DFT results

monoclinic SnAg2F7 (C2/c, no. 15) by DFT (r2SCAN) → volume of the unit cell (Z = 4) 539.6 Å³
CsCl-type LaAg (Pm-3m) by DFT (PBE) → unit cell volume 56.26 Å³, number of atoms in the cell 2
cubic Au6BBi2 (Fm-3m, no. 225) by DFT (r2SCAN) → unit cell volume (36 atoms) 687.0 Å³, volume per atom 19.08 Å³
tetragonal BaNi2As2 (I4/mmm) by SevenNet-0 (machine-learned potential) → cell volume (10 atoms) 203.9 Å³